Crystal, Space group, Case, Functional, Remark, Result
YNi3Zn9, C2/m, -, r²SCAN, -, "electrons per atom (filled shells, Y 4d) 2.8; band centre from the Fermi level (filled shells, Y 4d) -2.46 eV; electrons per atom (filled shells, Ni 3d) 9.0; band centre from the Fermi level (filled shells, Ni 3d) -1.83 eV; electrons per atom (filled shells, Zn 3d) 10; band centre from the Fermi level (filled shells, Zn 3d) -7.53 eV"
vanadium dioxide (VO₂), P1̄, -, r2SCAN+U, -, elastic constant (C44) 73.5 GPa; elastic constant (C55) 92.8 GPa; elastic constant (C66) 54.5 GPa; elastic constant (C14) 10.9 GPa; elastic constant (C15) -1.1 GPa; elastic constant (C16) 30.0 GPa
InBiO₄, P2/c, at 300 K, r²SCAN, -, lattice thermal conductivity 11 W/(m K); isotopically pure lattice thermal conductivity 11 W/(m K); lattice thermal conductivity in 100 nm grains 6.7 W/(m K); lattice thermal diffusivity 4.5 mm²/s; isochoric heat capacity 2.51 MJ/(m³ K); heat capacity weighted anharmonic linewidth percent of frequency 1.2
Sr₂Sb₂O₂Se₃, C2/m, -, r²SCAN, -, formation energy -1.68 eV/atom
cubic ZnS(110)/cubic CuBr(110), -, -, r2SCAN+rVV10, not checked against measurements, valence offset (film less substrate) -1.52 eV; conduction offset (film less substrate) 0.32 eV
ZrNb2Te6, C2/m, -, r2SCAN+rVV10, -, volume 28.1 Å³/atom
pyrochlore samarium stannate, -, -, r²SCAN, -, bulk over shear modulus 1.87; longitudinal sound speed 6.54 km/s; transverse sound speed 3.65 km/s; mean sound speed 4.06 km/s; Debye temperature 511 K; minimum lattice thermal conductivity 1.4 W/(m K)
ZnGeAsP, R3m, -, r²SCAN, -, elastic constant (C11) 143 GPa; elastic constant (C12) 51.3 GPa; elastic constant (C13) 26.8 GPa; elastic constant (C33) 134 GPa; elastic constant (C44) 35.2 GPa; elastic constant (C14) -9.7 GPa
MoYN₂, P1̄, -, r²SCAN, -, bulk modulus 231 GPa
Pd6In2P, P-62m, -, r²SCAN, -, field gradient Vzz (In) 9.18 ×10²¹ V/m²; field gradient's asymmetry (In) 0.00; quadrupole coupling size (In) 171 MHz; highest NQR line (In) 28.6 MHz; field gradient Vzz (P) -0.28 ×10²¹ V/m²; field gradient's asymmetry (P) 0.00
GeSbTe, Pnna, -, r2SCAN+rVV10, -, bulk modulus 25 GPa
β-gallium(II) sulfide, -, -, rVV10, -, lowest optical phonon at the zone centre (negative if imaginary) 24.01 cm⁻¹
kesterite CZTSe, -, -2% uniaxial strain along [001], r2SCAN+D3(BJ), -, "energy relative to the unstrained cell 1.265 meV/atom; uniaxial stress, positive in tension -0.872 GPa"
Sc₂SeS₂, Immm, n-type carriers, HSE06+SOC, -, Seebeck coefficient at 600 K (doping 1e+18 per cm³) -585 μV/K; Seebeck coefficient at 600 K (doping 1e+19 per cm³) -390 μV/K; Seebeck coefficient at 600 K (doping 1e+20 per cm³) -224 μV/K; Seebeck coefficient at 600 K (doping 1e+21 per cm³) -113 μV/K
CaEu(CN2)Cl2, Cm, -, r²SCAN, -, mean electron effective mass 1.70 m_e
RuNiCsBr₆, P312, -, r2SCAN+U+rVV10, -, mean Bader charge (Cs) 0.87 e; mean Bader charge (Ni) 1.02 e; mean Bader charge (Ru) 0.95 e; mean Bader charge (Br) -0.47 e
KNdGeS4, P21, at 300 K, r2SCAN+rVV10, -, cubic forces at classical thermal displacements percent of harmonic 19; four phonon percent of heat carrying phonons scattering 11; tunnelling percent of conductivity 13
GdLaLi₂F₈, I4̄, -, r²SCAN, -, volume 13.0 Å³/atom
HfIn₂F₆, P3̄m1, -, r2SCAN+rVV10 and r2SCAN, -, electron Frohlich coupling 4.26; electron polaron binding 147 meV; electron polaron mass 1.6 m_e; hole Frohlich coupling 10.9; mean longitudinal polar phonon 32 meV
FeSr₂O₃Br, P4/nmm, at 600 K, r2SCAN+U+rVV10, -, cubic forces at classical thermal displacements percent of harmonic 23; four phonon percent of heat carrying phonons scattering 16; tunnelling percent of conductivity 18
CuSiO₃·H₂O, R3̄, -, B3LYP, -, isotropic shear modulus 43.9 GPa; isotropic Young's modulus 114 GPa; isotropic Poisson's ratio 0.301; elastic constant C11 153 GPa; elastic constant C12 69.2 GPa; elastic constant C13 61.2 GPa
Nb2O5, P21/m, -, r2SCAN+rVV10 shifted to the HSE06 gap, -, onset of direct absorption at 1 per μm 4.38 eV; theoretical onset above band gap 0.29 eV; onset of direct absorption at 10 per μm 4.87 eV; direct absorption at 589 nm 0.00 per μm; efficiency of an ideal solar cell 0.5 μm thick by direct absorption 0.0 %
calcium squarate (CaC₄O₄), I4₁/amd, -, r²SCAN, -, electron Frohlich coupling 6.02; hole Frohlich coupling 8.14; mean longitudinal polar phonon 45 meV
Ga₂Ni₉S₂, I4̄m2, -, r²SCAN, -, net magnetic moment 0.05 μB/atom
ordered Mg₀.₇₅Cd₀.₂₅S, Pmn2₁, -, r2SCAN+rVV10, -, static dielectric constant 6.8
Rh₂BaAsP, Cmcm, -, r²SCAN, -, shear modulus 42.3 GPa; Young's modulus 109 GPa; Poisson ratio 0.29; density 7.21 g/cm³; hydrostatic bulk modulus 84.3 GPa; universal anisotropy index 0.78
PdMgSr, Pnma, "neutral Mg vacancy (V_Mg), Mg-rich", r²SCAN, -, unrelaxed formation energy 1.50 eV; change of net moment 0.0 μB
half-Heusler DyNiSb(110) with a β-Mo₂N(101) overlayer, -, -, r2SCAN+rVV10, -, shortest distance across 2.41 Å; interface dipole 0.0130 eV
Zr3Pd2PtAl3, P-62m, -, r²SCAN, -, colour CIELAB (L*) 80; colour CIELAB (a*) 1; colour CIELAB (b*) 3; colour CIELAB (C*) 3
AlAg₃Sc₄, P4/mmm, -, r²SCAN, -, net magnetic moment 0.00 μB/atom
ordered Cs₂Cd₀.₅Zn₀.₅Ge, C2/m, -, GGA-PBEsol, -, mean electron effective mass 0.39 m_e
ordered RbGa₀.₅Al₀.₅S₂, Fddd, -, r2SCAN+rVV10, -, field gradient Vzz (S) -7.42 ×10²¹ V/m²; field gradient's asymmetry (S) 0.96; quadrupole coupling size (S) 12.5 MHz; highest NQR line (S) 7.13 MHz